First-principles data

Ta2FePtSn2 (space group I-42d), at 300 K by r²SCAN -> phonon thermal conductivity (κph) 10 W/(m K), κ_lat without phonon-isotope scattering 10 W/(m K), κL at 100 nm grain size 5.6 W/(m K), phonon thermal diffusivity 5.0 mm²/s, heat capacity at constant volume (Cv) 2.08 MJ/(m³ K), heat-capacity-weighted anharmonic linewidth (% of frequency) 0.53
cassiterite (tin dioxide), 600 K by r²SCAN -> phonon thermal conductivity (κph) 20 W/(m K), κ_lat without phonon-isotope scattering 21 W/(m K), κL at 100 nm grain size 13 W/(m K), phonon thermal diffusivity 6.4 mm²/s, heat capacity at constant volume (Cv) 3.14 MJ/(m³ K), heat-capacity-weighted anharmonic linewidth (% of frequency) 1.7
Cl1 O8 Se2 Y3 (space group Pnma), 600 K by r²SCAN -> κ_lat (a axis) 1.2 W/(m K), κ_lat (b axis) 1.1 W/(m K), c-axis lattice thermal conductivity 1.1 W/(m K)
Al2 As1 Cu1 Se2 (space group I4̄m2), 300 K by r²SCAN -> κ_lat (a axis) 10 W/(m K), κ_lat (b axis) 10 W/(m K), c-axis lattice thermal conductivity 4.8 W/(m K)